DFT results

With r2SCAN+rVV10, we obtain for I4/mcm Nb5Ge3(110) on P4/mbm YB4(100) a work of separation of 2.98 J/m², a shortest distance across of 2.19 Å and a contact potential of 0.05 eV. Calculations on Magnéli phase tetratitanium heptoxide with BLYP yield a net magnetic moment of 0.1 μB per atom. With r2SCAN shifted to the HSE06 gap + SOC, we obtain for PbMg3Cl8 (space group R-3m) a refractive index at long wavelengths of 1.82, an electronic permittivity of 3.32, a refractive index at 589 nm of 1.86, a birefringence at long wavelengths of 0.072, a birefringence at 589 nm of 0.080 and a Abbe number of 28. With r2SCAN, we obtain for MnFe15 (space group Pm-3m) a net magnetic moment of 2.2 μB per atom.